Simulation summary

1. YPd2In (Fm-3m): PBEsol density 9.23 g/cm3, total DOS at the Fermi energy 0.50 per eV per atom
2. ordered CaTe₀.₅Se₀.₅ (#166): r2SCAN density 4.08 g/cm3, energy above the convex hull of competing phases 21 meV atom⁻¹, energy of cohesion 4.34 eV/atom